| compound | space group | functional | result |
|---|---|---|---|
| NaBrF<sub>2</sub> | R-3m, #166 | r2SCAN meta-GGA | unit cell volume (hexagonal axes) 214.7 Å³; number of formula units Z 3 |
| ilmenite-type MgGeO<sub>3</sub> | - | PET-OMat-S (machine-learned potential) | volume of the unit cell (hexagonal axes) 303.1 Å³; number of formula units Z 6 |